Formula, Symmetry, Functional, Result
BaAl2Ti2O8, P-3, r2SCAN + spin-orbit coupling, VB spin splitting 0.00 meV; spin-splitting coefficient αVB 0.00 eV Å; conduction band spin-splitting energy 0.00 meV; spin-splitting parameter α of the conduction band 0.00 eV Å
Rb3K3HgBr8, R-3m, r2SCAN + spin-orbit coupling, VB spin splitting 0.00 meV; spin-splitting coefficient αVB 0.00 eV Å; conduction band spin-splitting energy 0.00 meV; spin-splitting parameter α of the conduction band 0.00 eV Å
CaHI2, C2/m, r2SCAN + spin-orbit coupling, VB spin splitting 0.00 meV; spin-splitting coefficient αVB 0.00 eV Å; conduction band spin-splitting energy 0.00 meV; spin-splitting parameter α of the conduction band 0.00 eV Å
BaTi2O5, Pnma, r2SCAN + spin-orbit coupling, VB spin splitting 0.00 meV; spin-splitting coefficient αVB 0.00 eV Å; conduction band spin-splitting energy 0.00 meV; spin-splitting parameter α of the conduction band 0.00 eV Å
Sr2ScHO3, P4/nmm, r2SCAN + spin-orbit coupling, VB spin splitting 0.00 meV; spin-splitting coefficient αVB 0.00 eV Å; conduction band spin-splitting energy 0.00 meV; spin-splitting parameter α of the conduction band 0.00 eV Å
K2CdSn, Cmcm, r2SCAN + spin-orbit coupling, VB spin splitting 0.00 meV; spin-splitting coefficient αVB 0.00 eV Å; conduction band spin-splitting energy 0.00 meV; spin-splitting parameter α of the conduction band 0.00 eV Å
NbO(AsO4), P4/n, r2SCAN + spin-orbit coupling, VB spin splitting 0.00 meV; spin-splitting coefficient αVB 0.00 eV Å; conduction band spin-splitting energy 0.00 meV; spin-splitting parameter α of the conduction band 0.00 eV Å
BiCdO2F, P21/m, r2SCAN + spin-orbit coupling, VB spin splitting 0.00 meV; spin-splitting coefficient αVB 0.00 eV Å; conduction band spin-splitting energy 0.00 meV; spin-splitting parameter α of the conduction band 0.00 eV Å
RbAgAl2Cl8, P-3, r2SCAN + spin-orbit coupling, VB spin splitting 0.00 meV; spin-splitting coefficient αVB 0.00 eV Å; conduction band spin-splitting energy 0.00 meV; spin-splitting parameter α of the conduction band 0.00 eV Å
FrCl3, Pnma, r2SCAN + spin-orbit coupling, VB spin splitting 0.00 meV; spin-splitting coefficient αVB 0.00 eV Å; conduction band spin-splitting energy 0.00 meV; spin-splitting parameter α of the conduction band 0.00 eV Å
Ca2LaPaO6, R3, r2SCAN + spin-orbit coupling, VB spin splitting 130 meV; conduction band spin-splitting energy 44 meV
NaTl2PaSe4, P2/m, r2SCAN + spin-orbit coupling, VB spin splitting 0.00 meV; spin-splitting coefficient αVB 0.00 eV Å; conduction band spin-splitting energy 0.00 meV; spin-splitting parameter α of the conduction band 0.00 eV Å